Computed values

At the DFT-r2SCAN level, CaS₂O₆ (R3̄m) shows a cell volume (hexagonal axes, Z = 3) of 472.0 Å³ and a volume per atom of 17.48 Å³.
At the DFT-PBEsol level, V₂Hf₂O₇ (C2/m) shows a unit cell volume of 286.4 Å³, a number of formula units Z of 2 and a volume per atom of 13.02 Å³.
According to DFT-PBEsol, SnGeSi₂Se₈ (Pmmm) has a volume of the conventional unit cell of 277.8 Å³ and a number of formula units Z of 1.
At the revPBE level, SnCdSe2 (R-3m) shows a unit cell volume (hexagonal axes) of 321.9 Å³ and a number of atoms in the cell of 12.
At the SG4 level, PdAg3Au3In5 (P3m1) shows a volume of the conventional unit cell (Z = 1) of 252.9 Å³.
According to DFT-r2SCAN, TmAuAl (Pnma) has a unit cell volume of 239.6 Å³ and a number of formula units Z of 4.
According to DFT-PBEsol, CdBi₂S₄ (C2/m) has a unit cell volume (28 atoms) of 668.9 Å³.
According to MACE-MPA-0 (machine-learned potential), TaGaN₂ (P3m1) has a unit cell volume (Z = 1) of 50.10 Å³.
According to DFT-PBE, CsNbN₂ (P4₁2₁2) has a cell volume V of 348.8 Å³, a number of formula units Z of 4 and a volume per atom of 21.80 Å³.
According to WC, hcp Cd (P63/mmc) has a volume of the conventional unit cell (2 atoms) of 41.40 Å³.
According to DFT-r2SCAN, Mn₂Pd₄InP (R3̄m) has a volume of the unit cell (hexagonal axes) of 367.6 Å³ and a number of formula units Z of 3.
According to DFT-r2SCAN, Cd4HgS5 (R3m) has a volume of the conventional unit cell (hexagonal axes) of 765.4 Å³ and a number of atoms in the cell of 30.
At the DFT-PBEsol level, Mo₂RhCu₅ (Amm2) shows a volume of the conventional unit cell (16 atoms) of 203.8 Å³.
According to DFT (LDA), Ta₂Li (P2₁/m) has a conventional cell volume (6 atoms) of 99.42 Å³.
According to optB88-vdW, MoNi₂Al₃ (P4/mmm) has a volume of the unit cell of 78.70 Å³ and a number of atoms in the cell of 6.
According to DFT-r2SCAN, Be4Te3Se (I-42m) has a unit cell volume of 339.0 Å³ and a number of atoms in the cell of 16.